Calculations on Ta$_{5}$WN$_{6}$ in #25 with r²SCAN yield a volume of the unit cell of 128.5 Å³ and a number of atoms in the cell of 12. Calculations on Ca$_{2}$Rh$_{2}$Al in #15 with r²SCAN yield a unit cell volume (20 atoms) of 414.6 Å³ and a volume per atom of 20.73 Å³. With GGA-PBEsol, we obtain for MgZn$_{3}$Te$_{4}$ in #160 a volume of the unit cell (hexagonal axes) of 700.8 Å³ and a number of atoms in the cell of 24. Calculations on BaBi in #194 with vdW-DF-C09 yield a unit cell volume (4 atoms) of 174.0 Å³. With r²SCAN+rVV10, we obtain for Cs$_{5}$Rb$_{3}$Sn$_{4}$Cl$_{16}$ in #26 a unit cell volume of 2048 Å³ and a number of atoms in the cell of 56. With MACE-MPA-0 (machine-learned potential), we obtain for MgHg$_{2}$Te$_{3}$ in #44 a unit cell volume of 434.7 Å³ and a number of formula units Z of 2. With r²SCAN, we obtain for K$_{6}$OSeI$_{2}$ in #225 a volume of the conventional unit cell (Z = 4) of 1484 Å³. Calculations on BeCN2 in Cmc21 with r²SCAN yield a unit cell volume (Z = 4) of 120.6 Å³. Calculations on HfNi$_{2}$Cu$_{3}$ in #65 with PET-OMat-S (machine-learned potential) yield a volume of the conventional unit cell of 159.3 Å³, a number of atoms in the cell of 12 and a volume per atom of 13.27 Å³. Calculations on CsPbIBr$_{2}$ in #36 with r²SCAN yield a volume of the conventional unit cell (20 atoms) of 836.9 Å³ and a volume per atom of 41.85 Å³. With GGA-PBEsol, we obtain for Zr$_{8}$CuCd in #123 a unit cell volume of 416.0 Å³, a number of formula units Z of 2 and a volume per atom of 20.80 Å³. With r²SCAN, we obtain for MgAl3GeN5 in Pc a cell volume V (Z = 4) of 436.4 Å³ and a volume per atom of 10.91 Å³. With r²SCAN, we obtain for PrMgIrSn in #216 a cell volume of 329.3 Å³, a number of atoms in the cell of 16 and a volume per atom of 20.58 Å³. With vdW-DF-cx, we obtain for HfO$_{2}$ in #12 a cell volume V of 257.3 Å³ and a number of atoms in the cell of 18. Calculations on rutile FeF$_{2}$ with r²SCAN yield a unit-cell volume of 71.94 Å³ and a number of formula units Z of 2. With SevenNet-0 (machine-learned potential), we obtain for ZnCd$_{5}$S$_{6}$ in #157 a volume of the conventional unit cell of 302.1 Å³ and a number of atoms in the cell of 12.